{"compound": "VC (001)–Ag (001) interface", "method": "r2SCAN+rVV10", "work of separation [J/m²]": 1.67, "work of adhesion (at most twice the metal's surface energy) [J/m²]": 1.67, "contact angle [degrees]": 73.1, "spacing [Å]": 2.36}
{"compound": "P-3m1 Hf2N2S(0001) on Fm-3m MgS(100), fit 2", "method": "r2SCAN+rVV10", "work of separation [J/m²]": 0.556, "shortest distance across [Å]": 2.27, "interface dipole [eV]": 0.543}
{"compound": "Ti2AlN (0001) with a Pd16S7 (110) overlayer", "method": "r2SCAN+rVV10", "work of separation [J/m²]": 4.64, "shortest distance across [Å]": 2.29, "contact potential [eV]": 0.562}
{"compound": "TiN (100) with a TiO (20-1) overlayer", "method": "r2SCAN+rVV10", "work of separation [J/m²]": 3.57, "shortest distance across [Å]": 2.07, "contact potential [eV]": -0.07}
{"compound": "AgGaSe2 (101) with a CdTe (110) overlayer", "method": "r2SCAN+rVV10", "work of separation [J/m²]": 0.515, "shortest distance across [Å]": 2.78, "interface dipole [eV]": -0.0388}
{"compound": "CaCd2Sb2 (10-11) with a CaTiSiO5 (100) overlayer", "method": "r2SCAN+rVV10", "work of separation [J/m²]": 0.630, "shortest distance across [Å]": 2.27}
{"compound": "Pd2Si (11−21)–Co (0001) interface", "method": "r2SCAN+rVV10", "remark": "this method failed its lab check", "work of separation [J/m²]": 3.39, "work of adhesion (at most twice the metal's surface energy) [J/m²]": 3.39, "contact angle [degrees]": 71}
{"compound": "Cc BiScO3(010) on F-43m GaAs(110)", "method": "r2SCAN+rVV10", "work of separation [J/m²]": 0.82, "shortest distance across [Å]": 1.81, "interface dipole [eV]": -0.60}